compound, symmetry, theory, magnetic moment [μB/formula unit]
vanadium(IV) sulfide, No. 166, rVV10, 0.52
MoBiI4Br2, No. 5, r²SCAN+rVV10, 0.00